Simulation summary

Within PBEsol+DMFT, Zn3Ru6VNb2 (space group Immm, #71) is found to have a γ_el of 31.86 mJ/(mol K²).